Computed values

* GaHf4V3 (Pmmm): HISS (remark: another spin order may be lower) total magnetic moment per formula unit 7.99 μB
* GeNaNbO5 (Cc): r2SCAN total magnetic moment per formula unit 0.00 μB
* MnCrP2 (P-3m1): PBE (remark: another spin order may be lower) total magnetic moment per formula unit 1.33 μB
* IO2PuSr (P21/m): r2SCAN+rVV10 total magnetic moment per formula unit 0.00 μB
* Cl8H2RbTc (P-1): r2SCAN+rVV10 total magnetic moment per formula unit 2.00 μB
* CrHfN3Ti (Imm2): HSE06 (remark: another spin order may be lower) total magnetic moment per formula unit 2.38 μB
* MgCdTe2 (P-421m): r2SCAN+rVV10 total magnetic moment per formula unit 0.00 μB
* IrPtTe3 (R-3m): vdW-DF3-opt2 total magnetic moment per formula unit 0.00 μB
* CPbTiV (P-3m1): r2SCAN (remark: the magnetic order is undecided) total magnetic moment per formula unit 0.00 μB
* NO2 (P21/m): rev-vdW-DF2 total magnetic moment per formula unit 0.00 μB
* SrSn2Sb2As4 (P-3m1): PBEsol total magnetic moment per formula unit 0.00 μB
* Br2CrF2K (P2/c): r2SCAN+U (remark: the magnetic order is undecided) total magnetic moment per formula unit 3.0 μB
* Br6MgMn (P312): PBEsol (remark: another spin order may be lower) total magnetic moment per formula unit 3.00 μB
* Ac2HfO6Zn (I4/m): r2SCAN total magnetic moment per formula unit 0.00 μB
* BBa2O6Ta (Cmc21): r2SCAN total magnetic moment per formula unit 0.00 μB
* BiIO2Sr (Cmcm): r2SCAN total magnetic moment per formula unit 0.00 μB